Simulation summary

Calculations on Mg3Hg2Te5 (R3m) with HSEsol yield a unit cell volume (hexagonal axes) of 1002 Å³ and a number of formula units Z of 3. With LDA, we obtain for chalcopyrite CdGeAs2 a volume of the conventional unit cell of 389.3 Å³ and a number of atoms in the cell of 16. Calculations on ScTaO4 (P21/c) with r2SCAN+rVV10 yield a unit-cell volume (Z = 2) of 141.5 Å³ and a volume per atom of 11.79 Å³. With PBEsol, we obtain for CuRhAs (#189) a unit-cell volume (Z = 3) of 126.4 Å³ and a volume per atom of 14.04 Å³. Calculations on Ba5GeN2 (#11) with r2SCAN yield a volume of the unit cell of 568.5 Å³ and a number of formula units Z of 2. Calculations on Ga2AsSb (#166) with PBEsol yield a unit cell volume (hexagonal axes, 12 atoms) of 250.4 Å³. With MEAM (force field), we obtain for gamma-TiAl a cell volume (Z = 1) of 33.10 Å³. With r2SCAN+rVV10, we obtain for Ca3AsP (#221) a cell volume V (Z = 1) of 156.5 Å³. Calculations on In4PAsSb2 (#38) with r2SCAN yield a volume of the conventional unit cell of 496.1 Å³ and a number of formula units Z of 2. With r2SCAN, we obtain for hollandite-type KCr4O8 a unit cell volume (Z = 2) of 279.0 Å³. With r2SCAN+rVV10, we obtain for Mg2Sc2Se5 (C2/m) a volume of the conventional unit cell of 1211 Å³ and a number of formula units Z of 6. With r2SCAN, we obtain for Fe3IrCd (#129) a unit-cell volume of 140.6 Å³ and a number of formula units Z of 2.